Simulation summary

According to PBEsol+DMFT, Co₃PtCu in R3m (P = 7.5 GPa) has an electronic specific heat coefficient of 80.95 mJ/(mol K²).
At the PBEsol+DMFT level, TiRhPdGa in F4̄3m (using the MnRhPdGa cell parameters) shows an electronic specific heat coefficient of 9.016 mJ/(mol K²).
According to PBEsol+DMFT, NbTe2 in P63/mmc has an electronic specific heat coefficient of 6.063 mJ/(mol K²). Experimentally, NbTe2 (C2/m) has a Sommerfeld coefficient of 3 mJ/(mol K²).
According to PBEsol+DMFT, Pd₂Ni₂GeSi in P4mm has an electronic specific heat coefficient of 2.274 mJ/(mol K²).
According to PBEsol+DMFT, Ti₂Ag₃ in I4/mmm (P = 5 GPa) has an electronic specific heat coefficient of 24.140 mJ/(mol K²).
According to PBEsol+DMFT, Fe₃Si₂ in R3̄m (biaxial ε_∥ = -1.5%, (0001) plane) has an electronic specific heat coefficient of 53.35 mJ/(mol K²).
At the PBEsol+DMFT level, W₂RuPt in P4/mmm shows an electronic specific heat coefficient of 5.444 mJ/(mol K²).
At the PBEsol+DMFT level, L10 VIr in P4/mmm shows an electronic specific heat coefficient of 6.674 mJ/(mol K²).
At the PBEsol+DMFT level, Zr3Co2In3 in P-62m shows an electronic specific heat coefficient of 11.232 mJ/(mol K²).
At the PBEsol+DMFT level, Co₂Pt₂Ni₃ in C2/m (under uniaxial strain of +2.4% in the [010] direction, other dimensions fixed) shows an electronic specific heat coefficient of 119.84 mJ/(mol K²).
According to PBEsol+DMFT, the (0001) surface of Ru2Co in P-3m1 (18.9 Å film) has an electronic specific heat coefficient of 17.868 mJ/(mol K²).
At the PBEsol+DMFT level, VPd₂Pt in P4/mmm (biaxial ε_∥ = -2.4%, (100) plane) shows an electronic specific heat coefficient of 50.84 mJ/(mol K²).